DFT results

With r²SCAN, we obtain for Chevrel-phase Mo6CeSe8 (No. 148) a net magnetization of 0.018 T and a spin polarisation at the Fermi level of 4 %.

With r2SCAN+rVV10, we obtain for GaYbRbTe3 (No. 63) a net magnetization of 0.012 T and a spin polarisation at the Fermi level of -85 %.

With r²SCAN, we obtain for A15 Zr3Sn (Pm-3n) a net magnetization of 0.13 T and a spin polarisation at the Fermi level of 17 %.

Calculations on AlCa2Ba (No. 99) with r²SCAN yield a net magnetization of 0.021 T and a spin polarisation at the Fermi level of 13 %.

Calculations on TcSrF6 (No. 166) with r²SCAN yield a net magnetization of 0.33 T.

With r²SCAN, we obtain for Ba8Au2P (C2/m) a net magnetization of 0.021 T and a spin polarisation at the Fermi level of 17 %.

With r2SCAN+U, we obtain for NpCdKBr6 (No. 163) a net magnetization of 0.14 T.

With r²SCAN, we obtain for NpCa2N3 (No. 12) a net magnetization of 0.26 T and a spin polarisation at the Fermi level of 100 %.

With r²SCAN, we obtain for AmPb6F15 (No. 160) a net magnetization of 0.20 T.

Calculations on Pt15Mn4Hf (No. 123) with r²SCAN yield a net magnetization of 0.71 T and a spin polarisation at the Fermi level of 21 %.

Calculations on K2Co(SeO4)2·6H2O (No. 14) with r2SCAN+U yield a net magnetization of 0.10 T.

With r2SCAN+rVV10, we obtain for CeLaRb2S4 (No. 10) a net magnetization of 0.049 T.

Calculations on PdCuF4 (No. 14) with r²SCAN yield a net magnetization of 0.15 T.

Calculations on Np3UTl3S8 (No. 166) with r2SCAN+rVV10 yield a net magnetization of 0.38 T and a spin polarisation at the Fermi level of 100 %.

Calculations on CaLaFeMoO6 (Pc) with r2SCAN+U yield a net magnetization of 0.29 T.

Calculations on Gd11Y5O24 (C2) with r²SCAN yield a net magnetization of 0.13 T.

With r2SCAN+U, we obtain for UInTl2I6 (No. 146) a net magnetization of 0.072 T.

Calculations on TlCr2Br6 (P-31m) with r2SCAN+U+rVV10 yield a net magnetization of 0.30 T and a spin polarisation at the Fermi level of 100 %.

Calculations on Sc2LiCs3Cl9 (No. 164) with r2SCAN+rVV10 yield a net magnetization of 0.029 T and a spin polarisation at the Fermi level of 100 %.

Calculations on BiLa6O12 (No. 148) with r²SCAN yield a net magnetization of 0.037 T and a spin polarisation at the Fermi level of -99 %.

With r²SCAN, we obtain for PdPuPH (No. 187) a net magnetization of 0.024 T and a spin polarisation at the Fermi level of -16 %.

Calculations on CeAg2CsBr6 (No. 146) with r2SCAN+U yield a net magnetization of 0.034 T.

With r2SCAN+rVV10, we obtain for Y7RuBr12 (R-3) a net magnetization of 0.019 T and a spin polarisation at the Fermi level of -97 %.

Calculations on UCs2OCl5 (No. 107) with r2SCAN+U yield a net magnetization of 0.039 T.

With r²SCAN, we obtain for HgNa3F7 (No. 8) a net magnetization of 0.15 T.

With r²SCAN, we obtain for Sn4La3Sr2 (No. 14) a net magnetization of 0.035 T and a spin polarisation at the Fermi level of 55 %.

Calculations on HfCo5 (P6/mmm) with r²SCAN yield a net magnetization of 1.14 T and a spin polarisation at the Fermi level of -61 %.

With r²SCAN, we obtain for ScCeSe3 (No. 63) a net magnetization of 0.093 T.

Calculations on TiLi3F6 (No. 15) with r2SCAN+U yield a net magnetization of 0.11 T.

With r²SCAN, we obtain for Ga10MnLa2 (No. 139) a net magnetization of 0.13 T and a spin polarisation at the Fermi level of -36 %.

Calculations on Mn6Mg4CsO15 (No. 229) with r2SCAN+U yield a net magnetization of 0.85 T and a spin polarisation at the Fermi level of 100 %.

With r²SCAN, we obtain for PtCoSc2C (No. 123) a net magnetization of 0.20 T and a spin polarisation at the Fermi level of -4 %.